Calculated properties

Formula  Space group  Theory  Remark  Result
Mo₃O₉·H₂O  Cm  r²SCAN+rVV10  -  cell volume V (Z = 2) 355.5 Å³; volume per atom 11.85 Å³
Cu₃AuGa  Pnma  r2SCAN meta-GGA  -  cell volume V (20 atoms) 267.0 Å³
Co₂NiIn₂  R3m  optPBE-vdW  doubtful: it relaxed to a cell whose proportions differ from the given one's by over 8%  cell volume V (hexagonal axes, Z = 3) 239.6 Å³
PbSnO₂  P4/nmm  rev-vdW-DF2  -  cell volume V 154.4 Å³; number of atoms in the cell 8
niobium phosphide  I4₁md  CHGNet 0.3.0 (machine-learned potential)  -  cell volume V (8 atoms) 129.3 Å³
Ta₂SiGe  Pmm2  PW91  -  cell volume V (4 atoms) 66.91 Å³
Ni₂AgSn₆  C2/m  r2SCAN meta-GGA  -  cell volume V (Z = 2) 388.9 Å³; volume per atom 21.60 Å³
K₂ThSb₂  P3̄m1  r²SCAN+D3(BJ)-ATM+SOC  -  cell volume V (5 atoms) 185.2 Å³; volume per atom 37.04 Å³
ZrNbBe₄  F4̄3m  r2SCAN meta-GGA  -  cell volume V (24 atoms) 298.6 Å³
cubic perovskite BaCrO₃  -  DFT (PBEsol)  not the ground state  cell volume V 58.59 Å³; number of atoms in the cell 5
Sc₃SiB₄  Pmmm  r2SCAN meta-GGA  -  cell volume V 93.20 Å³; number of formula units Z 1
PtRh₃  Pmm2  HSE12s  -  cell volume V (4 atoms) 55.84 Å³; volume per atom 13.96 Å³